crystal & symmetry & method & Fermi-level density of states g(EF) in the presence of SOC [per eV per atom] \\
\hline
Y4IrGa3 & Pmm2 & r2SCAN & 0.77 \\
orthorhombic Mg₆AuGa₂ & Immm & r2SCAN & 0.40 \\
Ti2FeIrSb2 & R3m & r2SCAN & 0.39 \\
tetragonal BaPt₂Sb₂ & P4/nmm & r2SCAN & 0.55 \\